ordered Mg₀.₅Zn₀.₅SnAs₂ (space group No. 82) was studied in PET-OMat-S (machine-learned potential), where its unit-cell volume (16 atoms) equals 439.6 Å³ and its volume per atom equals 27.48 Å³.
Within DFT-HSE06, Li₄OBr₂ (space group No. 139) is found to have a unit-cell volume (14 atoms) of 210.1 Å³ and a volume per atom of 15.01 Å³.
Si₄GeSn₃ (space group No. 8) was studied in DFT-r2SCAN, where its unit cell volume equals 410.1 Å³, its number of formula units Z equals 2 and its volume per atom equals 25.63 Å³.
ZrSi₂ (space group No. 225) was studied in DFT-PBE, where its unit cell volume equals 249.9 Å³, its number of formula units Z equals 4 and its volume per atom equals 20.82 Å³.
Within DFT-r2SCAN, Ta₅CN₄ (space group No. 187) is found to have a unit cell volume (Z = 1) of 109.0 Å³.
Zr₂BiNaO₆ (space group No. 12) was studied in DFT-PBE, where its unit cell volume equals 344.8 Å³ and its number of atoms in the cell equals 20.
Pb₃Ge₂Sn (space group No. 156) was studied in DFT-PBE, where its unit cell volume (6 atoms) equals 213.7 Å³.
Within DFT-PBEsol, K2SCl6 (space group Fm-3m) is found to have a conventional cell volume of 897.2 Å³ and a number of formula units Z of 4.